Q: What does mBJ give for La2FeAlO6 [No. 12] (remark: another spin order may be lower)?
A: The total spin moment is 5.0 μB/formula unit.

Task: estimate the r²SCAN+rVV10 result for Ba4As3 [No. 220].
Answer: total spin moment 0.34 μB/formula unit

Task: estimate the r²SCAN+rVV10 result for spiroffite-type Co2Te3O8.
Answer: total spin moment 0.00 μB/formula unit

Q: What does r²SCAN+rVV10 give for La5Se4Br [No. 166]?
A: The total spin moment is 0.00 μB/formula unit.